Simulation summary

[r2SCAN meta-GGA] orthorhombic Na3H2I (space group Immm, #71): conduction-band density-of-states effective mass = 0.86 m_e, effective density of states at the conduction band edge at 300 K = 2e+19 cm⁻³, splitting between the lowest and second-lowest conduction bands = 0.83 eV, effective hole mass = 2.0 m_e, mdh* = 2.1 m_e, Nv at 300 K = 7.5e+19 cm⁻³
[r2SCAN+rVV10] triclinic C30H36Cl4Mn2N6 (space group P-1, #2): conduction-band density-of-states effective mass = 6.0 m_e, effective density of states at the conduction band edge at 300 K = 3.7e+20 cm⁻³, CB1–CB2 separation within the CBM spin channel = 0.02 eV, separation between Ec↑ and Ec↓ = 0.08 eV, effective hole mass = 40 m_e, mdh* = 9.4 m_e
[r2SCAN meta-GGA] orthorhombic CaMg2Ti2O7 (space group Imm2, #44): conduction-band density-of-states effective mass = 3.6 m_e, effective density of states at the conduction band edge at 300 K = 1.7e+20 cm⁻³, splitting between the lowest and second-lowest conduction bands = 0.51 eV, effective hole mass = 1.8 m_e, mdh* = 5.0 m_e, Nv at 300 K = 2.8e+20 cm⁻³
[r2SCAN meta-GGA] tetragonal RbNa2PO4 (space group I-42m, #121): conduction-band density-of-states effective mass = 0.48 m_e, effective density of states at the conduction band edge at 300 K = 8.4e+18 cm⁻³, splitting between the lowest and second-lowest conduction bands = 2.68 eV, effective hole mass = 6.9 m_e, mdh* = 14 m_e, Nv at 300 K = 1.3e+21 cm⁻³
[r2SCAN+U+rVV10] Ni(CH3O2N2)2·2H2O (space group C2/c): conduction-band density-of-states effective mass = 12 m_e, effective density of states at the conduction band edge at 300 K = 1e+21 cm⁻³, CB1–CB2 separation within the CBM spin channel = 0.08 eV, mdh* = 17 m_e, Nv at 300 K = 1.8e+21 cm⁻³, spacing between the uppermost valence band and the next one of like spin = 0.27 eV
[r2SCAN+rVV10] hexagonal TaNbSe4 (space group P-6m2, #187): conduction-band density-of-states effective mass = 3.5 m_e, effective density of states at the conduction band edge at 300 K = 1.6e+20 cm⁻³, CB1–CB2 separation within the CBM spin channel = 0.06 eV, effective hole mass = 1.8 m_e, mdh* = 3.5 m_e, Nv at 300 K = 1.7e+20 cm⁻³
[r2SCAN meta-GGA] orthorhombic Sr2GaTiS5 (space group Cmc2_1, #36): conduction-band density-of-states effective mass = 13 m_e, effective density of states at the conduction band edge at 300 K = 1.2e+21 cm⁻³, CB1–CB2 separation within the CBM spin channel = 0.21 eV, effective hole mass = 14 m_e, mdh* = 16 m_e, Nv at 300 K = 1.5e+21 cm⁻³
[r2SCAN+rVV10] monoclinic Tl2YUSe4 (space group P2/m, #10): conduction-band density-of-states effective mass = 2.1 m_e, effective density of states at the conduction band edge at 300 K = 7.7e+19 cm⁻³, CB1–CB2 separation within the CBM spin channel = 0.05 eV, effective hole mass = 0.88 m_e, mdh* = 3.6 m_e, Nv at 300 K = 1.7e+20 cm⁻³
[r2SCAN+U] trigonal Ba2V2F11 (space group P3_2, #145): conduction-band density-of-states effective mass = 22 m_e, effective density of states at the conduction band edge at 300 K = 2.5e+21 cm⁻³, CB1–CB2 separation within the CBM spin channel = 0.00 eV, separation between Ec↑ and Ec↓ = 0.90 eV, mdh* = 15 m_e, Nv at 300 K = 1.5e+21 cm⁻³
[r2SCAN+rVV10] Ba2CaS3 (space group P-3m1): conduction-band density-of-states effective mass = 1.1 m_e, effective density of states at the conduction band edge at 300 K = 2.8e+19 cm⁻³, splitting between the lowest and second-lowest conduction bands = 1.51 eV, effective hole mass = 1.0 m_e, mdh* = 1.0 m_e, Nv at 300 K = 2.6e+19 cm⁻³
[r2SCAN+rVV10] C17H17BrO3 (space group P-1): conduction-band density-of-states effective mass = 6.2 m_e, effective density of states at the conduction band edge at 300 K = 3.8e+20 cm⁻³, splitting between the lowest and second-lowest conduction bands = 0.08 eV, effective hole mass = 8.1 m_e, mdh* = 6.0 m_e, Nv at 300 K = 3.7e+20 cm⁻³
[r2SCAN+U] monoclinic VMoO5 (space group Cm, #8): conduction-band density-of-states effective mass = 7.2 m_e, effective density of states at the conduction band edge at 300 K = 4.8e+20 cm⁻³, CB1–CB2 separation within the CBM spin channel = 0.10 eV, effective hole mass = 3.6 m_e, mdh* = 6.1 m_e, Nv at 300 K = 3.8e+20 cm⁻³